Computed values

* Ca2ScTaO6 (P4/mmm): hybrid DFT (HSE06) formation energy per atom -3.20 eV per atom
* MnV(PO4)2F2 (P-1): r²SCAN+U vibrational free energy F_vib at T = 50 K 88 meV atom⁻¹, vibrational free energy F_vib at T = 100 K 87 meV atom⁻¹, vibrational free energy F_vib at T = 200 K 80 meV atom⁻¹, vibrational free energy F_vib at T = 298 K 66 meV atom⁻¹, vibrational free energy F_vib at T = 1000 K -156 meV atom⁻¹